monoclinic Sn₃Te₂S₂ in C2/m, no. 12 was studied in r2SCAN+rVV10, where its E above hull equals 56 meV per atom, its E_coh equals 3.41 eV per atom, its electronic density of states at the Fermi level N(EF) equals 0.39 per eV per atom, its γ_band equals 6.37 mJ/(mol K²), its crystal density equals 5.58 g/cm³ and its ΔHf (incl. SOC) equals -0.324 eV per atom. tetragonal Ba₂CoPdN in P4/mmm, no. 123 was studied in r2SCAN meta-GGA, where its E above hull equals 60 meV per atom, its E_coh equals 4.04 eV per atom, its electronic density of states at the Fermi level N(EF) equals 0.29 per eV per atom, its γ_band equals 3.35 mJ/(mol K²) and its crystal density equals 6.47 g/cm³. tetragonal Sr₂CuAu₃As₄ in P-4m2, no. 115 was studied in r2SCAN meta-GGA, where its E above hull equals 97 meV per atom, its E_coh equals 3.48 eV per atom, its electronic density of states at the Fermi level N(EF) equals 0.33 per eV per atom, its γ_band equals 7.7 mJ/(mol K²), its crystal density equals 8.77 g/cm³ and its ΔHf (incl. SOC) equals -0.564 eV per atom. Within r2SCAN meta-GGA, tetragonal Ti₂In in I4/mmm, no. 139 is found to have an E above hull of 0.0 meV per atom, an E_coh of 4.15 eV per atom, an electronic density of states at the Fermi level N(EF) of 0.63 per eV per atom, a γ_band of 4.47 mJ/(mol K²) and a crystal density of 6.28 g/cm³. Within r2SCAN meta-GGA, monoclinic Zr₂Pd₂P₃ in C2/m, no. 12 is found to have an E above hull of 38 meV per atom, an E_coh of 5.32 eV per atom, an electronic density of states at the Fermi level N(EF) of 0.26 per eV per atom, a γ_band of 4.34 mJ/(mol K²) and a crystal density of 6.90 g/cm³. tetragonal AgIn₅Ga₄ in P4/mmm, no. 123 was studied in r2SCAN meta-GGA, where its E above hull equals 107 meV per atom, its E_coh equals 2.53 eV per atom, its electronic density of states at the Fermi level N(EF) equals 0.42 per eV per atom, its γ_band equals 9.9 mJ/(mol K²) and its crystal density equals 7.32 g/cm³. Within r2SCAN meta-GGA, rhombohedral Pt₇Ag₆ in R-3m, no. 166 is found to have an E above hull of 66 meV per atom, an E_coh of 4.39 eV per atom, an electronic density of states at the Fermi level N(EF) of 0.47 per eV per atom, a γ_band of 14.4 mJ/(mol K²), a crystal density of 15.07 g/cm³ and a ΔHf (incl. SOC) of 0.008 eV per atom. tetragonal La₂CoNi₃Sb₄ in P-4m2, no. 115 was studied in r2SCAN meta-GGA, where its E above hull equals 32 meV per atom, its E_coh equals 4.37 eV per atom, its electronic density of states at the Fermi level N(EF) equals 0.32 per eV per atom, its γ_band equals 7.5 mJ/(mol K²), its crystal density equals 8.15 g/cm³ and its ΔHf (incl. SOC) equals -0.694 eV per atom. MgMn4GaC2 in P-6m2 was studied in r2SCAN meta-GGA, where its E above hull equals 28 meV per atom, its E_coh equals 4.18 eV per atom, its electronic density of states at the Fermi level N(EF) equals 0.30 per eV per atom, its γ_band equals 5.68 mJ/(mol K²) and its crystal density equals 5.80 g/cm³. trigonal Gd₂YN₃ in P-3m1, no. 164 was studied in r2SCAN meta-GGA, where its E above hull equals 3 meV per atom, its E_coh equals 6.26 eV per atom, its electronic density of states at the Fermi level N(EF) equals 0.016 per eV per atom, its γ_band equals 0.24 mJ/(mol K²) and its crystal density equals 8.14 g/cm³. Within r2SCAN meta-GGA, tetragonal La₃AuIn₂ in P4/mmm, no. 123 is found to have an E above hull of 40 meV per atom, an E_coh of 4.04 eV per atom, an electronic density of states at the Fermi level N(EF) of 0.77 per eV per atom, a γ_band of 10.92 mJ/(mol K²), a crystal density of 7.91 g/cm³ and a ΔHf (incl. SOC) of -0.708 eV per atom. Within r2SCAN+U, rhombohedral BaCr₃(BO₃)₄ in R32, no. 155 is found to have an E above hull of 92 meV per atom, an electronic density of states at the Fermi level N(EF) of 0.41 per eV per atom, a γ_band of 19.2 mJ/(mol K²) and a crystal density of 4.30 g/cm³. tetragonal La₂MnRh₄As₃ in P-4m2, no. 115 was studied in r2SCAN meta-GGA, where its E above hull equals 31 meV per atom, its E_coh equals 5.14 eV per atom, its electronic density of states at the Fermi level N(EF) equals 0.54 per eV per atom, its γ_band equals 12.7 mJ/(mol K²) and its crystal density equals 8.73 g/cm³. La3Pt4In7 in C2/m was studied in r2SCAN meta-GGA, where its E above hull equals 10 meV per atom, its E_coh equals 4.55 eV per atom, its electronic density of states at the Fermi level N(EF) equals 0.49 per eV per atom, its γ_band equals 16.0 mJ/(mol K²), its crystal density equals 10.24 g/cm³ and its ΔHf (incl. SOC) equals -0.871 eV per atom. Within r2SCAN meta-GGA, rhombohedral Sc₄Ag₃Al in R-3m, no. 166 is found to have an E above hull of 3 meV per atom, an E_coh of 3.86 eV per atom, an electronic density of states at the Fermi level N(EF) of 0.71 per eV per atom, a γ_band of 13.36 mJ/(mol K²) and a crystal density of 5.54 g/cm³. CeGd4P5 in C2/m was studied in r2SCAN meta-GGA, where its E above hull equals 0.0 meV per atom, its E_coh equals 5.49 eV per atom, its electronic density of states at the Fermi level N(EF) equals 0.48 per eV per atom, its γ_band equals 11.3 mJ/(mol K²) and its crystal density equals 6.38 g/cm³.